Within PET-OMat-S (machine-learned potential), HfZr3Mo2Si4 (Cm) is found to have a formation energy of -0.79 eV/atom.

Within PBEsol, ZrRuTe (F-43m) is found to have a formation energy of -0.71 eV/atom.

Within r2SCAN+U+rVV10, CsTiBr3 (C2/m) is found to have a formation energy of -1.75 eV/atom.

PdAg2Au (P4/mmm) was studied in r2SCAN, where its formation energy equals -0.12 eV/atom.

Within r2SCAN, YMg2Ag2Sn2 (R-3m) is found to have a formation energy of -0.36 eV/atom.

Li3FeN2 (Ibam) was studied in r2SCAN, where its formation energy equals -0.56 eV/atom.

Within r2SCAN, CsRbSrTe2O8 (R3m) is found to have a formation energy of -1.66 eV/atom.

Within TPSS, TaW4MoAs6 (P3m1) (remark: doubtful: it includes the strain energy of another functional's geometry) is found to have a formation energy of 0.40 eV/atom.